Computed values

Formula	Symmetry	Case	Theory	Remark	Result
NiPtCu$_{6}$	I4mm	1 + 1 superlattice	PBEsol	-	density of states N(E) averaged over approximately E$_{F}$ ± 0.4 eV 0.416 states/eV per atom
LiVF$_{6}$	R$\bar{3}$	-	r2SCAN	-	compression modulus 16 GPa
NiFeB amorphous alloy (atomic ratio Ni:Fe:B = 57:33:10)	-	-	r2SCAN	a learned potential made the glass	material density 8.244 g/cm³; mean coordination 12.267; mean nearest-neighbour bond distance 2.469 Å; energy of formation 0.010 eV per atom
Pb$_{2}$MnF$_{11}$	Ibam	-	r2SCAN + spin-orbit coupling	-	magnetic anisotropy energy density 0.60 MJ/m³; magnetocrystalline anisotropy (MCA) 0.76 meV per magnetic atom
Sc$_{4}$TeSe$_{2}$	Cmcm	-	r2SCAN	-	density of states at the Fermi level 0.52 per eV per atom
TaTe$_{3}$	Cmcm	-	r2SCAN+rVV10	-	Ta 5d orbital occupancy per atom 4.1; Ta 5d-band center vs. E$_{F}$ (occupied states) -2.70 eV; Te 5s orbital occupancy per atom 1.8; Te 5s-band center vs. E$_{F}$ (occupied states) -11.30 eV; Te 5p orbital occupancy per atom 4.1; Te 5p-band center vs. E$_{F}$ (occupied states) -3.04 eV
Hf$_{2}$Pt$_{9}$Ge	P4/mmm	-	r2SCAN	-	(V$_{xx}$ − V$_{yy}$)/V$_{zz}$ at the Hf site 0.00; electric field gradient (EFG) V$_{zz}$ at germanium nuclei 0.31 ×10²¹ V/m²; (V$_{xx}$ − V$_{yy}$)/V$_{zz}$ at the Ge site 0.00
P$_{2}$N$_{6}$H$_{10}$S	P2$_{1}$/c	point defect V$_\text{S}$	r2SCAN+rVV10 with HSE06 band edges	-	number of singly occupied orbitals in the +2 charge state 0.00; number of singly occupied orbitals in the +1 charge state 1; number of singly occupied orbitals in the 0 charge state 0.00; number of singly occupied orbitals in the -1 charge state 1
Ti$_{3}$NbPd$_{2}$	P4/mmm	-	r2SCAN	-	resistivity–mean free path product in the basal plane 7.064 10⁻¹⁶ Ω m²; ρλ figure of merit for c-axis transport 14.38 10⁻¹⁶ Ω m²; Poisson's ratio ν$_{H}$ in the Hill approximation 0.399
Sc$_{2}$MgAu$_{4}$In	R$\bar{3}$m	-	r2SCAN	-	optical dielectric constant (real part, 633 nm) -6.2; ε$_{2}$ at 633 nm 11
C$_{16}$H$_{6}$O$_{8}$Pb$_{2}$	C2/m	-	r2SCAN+rVV10	-	slope of E$_{g}$ versus pressure -65.9 meV/GPa; computed hydrostatic deformation potential of the gap (dE_g/dlnV) 2.03 eV; computed hydrostatic deformation potential of the lowest direct gap (dE/d ln V) 2.03 eV; K 30.8 GPa
MgCd$_{3}$SSe$_{3}$	Cm	(010) face, 8.5 Å film	HSE06	-	computed band gap 2.79 eV
CaNi$_{2}$As$_{2}$	P$\bar{3}$m1	-	r2SCAN	-	absolute value of eQV_zz/h at the nickel nucleus 17.9 MHz; max. NQR freq. (Ni) 8.96 MHz; electric field gradient (EFG) V$_{zz}$ at arsenic nuclei -3.34 ×10²¹ V/m²; (V$_{xx}$ − V$_{yy}$)/V$_{zz}$ at the As site 0.00; absolute value of eQV_zz/h at the arsenic nucleus 25.2 MHz; max. NQR freq. (As) 12.6 MHz
GaP$_{0.3125}$As$_{0.6875}$/GaAs heterojunction, strained to GaAs (001)	-	-	HSE06 + spin-orbit coupling	-	conduction band offset (second layer relative to the first layer) -0.163 eV; valence band offset (first layer relative to the second layer) -0.082 eV; computed energy gap of the first layer 1.550 eV; computed energy gap of the second layer 1.304 eV
MoN$_{9}$	I4/m	-	r2SCAN	-	ΔH$_{f}$ 0.05 eV per atom
NbFe$_{4}$Ru	F$\bar{4}$3m	-	r2SCAN	-	magnetic moment per atom 1.86 μB/atom
Na$_{2}$AuSb	Cmcm	point defect Au$_\text{Na}$, in the growth that favours it most	r2SCAN+rVV10 with HSE06 band edges	-	formation energy at the VBM for charge state +2 1.48 eV; formation energy at the VBM for charge state +1 0.94 eV; formation energy at the VBM for charge state 0 0.56 eV; formation energy at the VBM for charge state -1 1.88 eV
CsSnSe$_{3}$	P$\bar{1}$	p-type conduction	HSE06 + spin-orbit coupling	-	Seebeck coefficient α for a doping density of 1e+18/cm³ at 300 K 636 μV/K; Seebeck coefficient α for a doping density of 1e+19/cm³ at 300 K 438 μV/K; Seebeck coefficient α for a doping density of 1e+20/cm³ at 300 K 247 μV/K; Seebeck coefficient α for a doping density of 1e+21/cm³ at 300 K 86 μV/K
SmTc2Ge2	I4/mmm	-	r2SCAN	-	D$_{calc}$ 8.83 g/cm³; ΔE vs. competing phases 67 meV per atom; electronic DOS g(E$_{F}$) 0.59 per eV per atom
Y2Au6In	P-3m1	-	r2SCAN	-	density of states at the Fermi level 0.40 per eV per atom
Fe3Rh2Ga	P4/mmm	(001) surface	r2SCAN	-	adsorption energy E$_{ads}$ of O at the r2SCAN level 0.93 eV
La4SbTe3	Cmmm	-	r2SCAN+rVV10	-	cell volume per atom 34.0 Å³ per atom
Rb2Na4P6O18·6H2O	P-1	-	r2SCAN	-	slope of E$_{g}$ versus pressure 122 meV/GPa; computed hydrostatic deformation potential of the gap (dE_g/dlnV) -3.17 eV; computed hydrostatic deformation potential of the lowest direct gap (dE/d ln V) -3.20 eV; K 25.9 GPa
TiMnRuGa	F$\bar{4}$3m	-	r2SCAN	-	compression modulus 146 GPa